Computed values

With LDA, we obtain for cubic CdAgCr4Se8 (F-43m) a unit cell volume of 1150 Å³, a number of formula units Z of 4 and a volume per atom of 20.54 Å³. With BEEF-vdW, we obtain for tetragonal YLF (I4_1/a) a unit cell volume (24 atoms) of 301.4 Å³ and a volume per atom of 12.56 Å³.